With DFT-PBEsol, we obtain for RbLaO2 (R-3m) a C33 of 102.8 GPa, a C44 of 23.81 GPa, a Voigt-Reuss-Hill Poisson ratio ν_VRH of 0.282, an isotropic aggregate VP of 4.680 km/s, a transverse wave speed cT in a polycrystalline solid of 2.580 km/s and a θD from elastic constants of 319.2 K.
Calculations on TiMoN (I41md, no. 109) with DFT-r2SCAN yield a C33 of 261.7 GPa, a C44 of 98.37 GPa, a directionally averaged bare plasma frequency of 3.243 eV, an intraband plasma energy for polarisation parallel to the basal plane of 3.537 eV, an unscreened plasma frequency along c of 2.556 eV and a ⟨ρλ⟩ (orientational average) of 13.39 10⁻¹⁶ Ω m².
With DFT-PBEsol, we obtain for KLiSe (P4/nmm) a C33 of 39.67 GPa, a C44 of 13.77 GPa, a Voigt-Reuss-Hill Poisson ratio ν_VRH of 0.243, an isotropic aggregate VP of 4.058 km/s, a transverse wave speed cT in a polycrystalline solid of 2.363 km/s and a θD from elastic constants of 271.3 K.
With DFT-PBEsol, we obtain for NbZrRuC (P-6m2) a C33 of 416.3 GPa, a C44 of 55.92 GPa, a Voigt-Reuss-Hill Poisson ratio ν_VRH of 0.326, an isotropic aggregate VP of 6.253 km/s, a transverse wave speed cT in a polycrystalline solid of 3.174 km/s and a θD from elastic constants of 436.7 K.
With DFT-PBEsol, we obtain for hexagonal lanthanum bromide (P63/m, no. 176) a C33 of 58.60 GPa, a C44 of 24.65 GPa, a Voigt-Reuss-Hill Poisson ratio ν_VRH of 0.279, an isotropic aggregate VP of 3.205 km/s, a transverse wave speed cT in a polycrystalline solid of 1.776 km/s and a θD from elastic constants of 189.1 K.
With DFT-PBEsol, we obtain for ZrSiC2 (P3m1) a C33 of 224.4 GPa, a C44 of 33.35 GPa, a Voigt-Reuss-Hill Poisson ratio ν_VRH of 0.356, an isotropic aggregate VP of 7.213 km/s, a transverse wave speed cT in a polycrystalline solid of 3.415 km/s and a θD from elastic constants of 484.8 K.
With DFT-PBE, we obtain for ScInN2 (P3m1, no. 156) a C33 of 163.1 GPa, a C44 of 47.39 GPa, a Voigt-Reuss-Hill Poisson ratio ν_VRH of 0.335, an isotropic aggregate VP of 6.162 km/s, a transverse wave speed cT in a polycrystalline solid of 3.071 km/s and a θD from elastic constants of 413.7 K.
With DFT-PBEsol, we obtain for HfZr2TiN4 (P4/mmm, no. 123) a C33 of 616.4 GPa, a C44 of 129.3 GPa, a Voigt-Reuss-Hill Poisson ratio ν_VRH of 0.245, an isotropic aggregate VP of 7.636 km/s, a transverse wave speed cT in a polycrystalline solid of 4.439 km/s and a θD from elastic constants of 656.0 K.
Calculations on wurtzite AlN (P63mc) with DFT-PBEsol yield a C33 of 357.3 GPa, a C44 of 110.8 GPa, a Voigt-Reuss-Hill Poisson ratio ν_VRH of 0.253, a Vickers hardness HV from an empirical formula of 18.01 GPa, an isotropic aggregate VP of 10.54 km/s and a transverse wave speed cT in a polycrystalline solid of 6.061 km/s. Experimentally, AlN (P63mc) has a C33 of 395 GPa (wurtzite), a C44 of 125 GPa (wurtzite, 298 K), a Poisson's ratio of 0.24 (ceramic), a Vickers hardness of 1200 kgf/mm² (hexagonal), a longitudinal speed of sound of 10127 m/s (wurtzite) and a transverse speed of sound of 6333 m/s (wurtzite).
Calculations on Sc2InN3 (I4/mmm, no. 139) with DFT-PBEsol yield a C33 of 336.9 GPa, a C44 of 138.0 GPa, a Voigt-Reuss-Hill Poisson ratio ν_VRH of 0.229, an isotropic aggregate VP of 8.005 km/s, a transverse wave speed cT in a polycrystalline solid of 4.748 km/s and a θD from elastic constants of 690.9 K.
With DFT-PBEsol, we obtain for AlBAs2 (P-4m2) a C33 of 188.4 GPa, a C44 of 72.56 GPa, a Voigt-Reuss-Hill Poisson ratio ν_VRH of 0.235, a Vickers hardness HV from an empirical formula of 9.286 GPa, an isotropic aggregate VP of 6.416 km/s and a transverse wave speed cT in a polycrystalline solid of 3.774 km/s.
Calculations on Ru2Al3 (I4/mmm, no. 139) with DFT-PBEsol yield a C33 of 296.5 GPa, a C44 of 122.0 GPa, a Voigt-Reuss-Hill Poisson ratio ν_VRH of 0.252, an isotropic aggregate VP of 7.010 km/s, a transverse wave speed cT in a polycrystalline solid of 4.036 km/s and a θD from elastic constants of 560.9 K.
Calculations on AlInN2 (R-3m, no. 166) with DFT-PBEsol yield a C33 of 470.1 GPa, a C44 of 121.1 GPa, a Voigt-Reuss-Hill Poisson ratio ν_VRH of 0.241, an isotropic aggregate VP of 7.628 km/s, a transverse wave speed cT in a polycrystalline solid of 4.458 km/s and a θD from elastic constants of 674.3 K.
Calculations on IrPtNiAl3 (P4mm, no. 99) with DFT-PBEsol yield a C33 of 230.6 GPa, a C44 of 116.1 GPa, a directionally averaged bare plasma frequency of 5.278 eV, an intraband plasma energy for polarisation parallel to the basal plane of 5.361 eV, an unscreened plasma frequency along c of 5.107 eV and a ⟨ρλ⟩ (orientational average) of 12.77 10⁻¹⁶ Ω m².
With DFT-PBEsol, we obtain for HfRuNiSi2 (I-4m2, no. 119) a C33 of 348.9 GPa, a C44 of 92.86 GPa, a Voigt-Reuss-Hill Poisson ratio ν_VRH of 0.299, an isotropic aggregate VP of 5.958 km/s, a transverse wave speed cT in a polycrystalline solid of 3.190 km/s and a θD from elastic constants of 439.0 K.
With DFT-PBEsol, we obtain for BAlP2 (P-4m2) a C33 of 237.7 GPa, a C44 of 87.86 GPa, a Voigt-Reuss-Hill Poisson ratio ν_VRH of 0.234, a Vickers hardness HV from an empirical formula of 11.30 GPa, an isotropic aggregate VP of 9.036 km/s and a transverse wave speed cT in a polycrystalline solid of 5.324 km/s.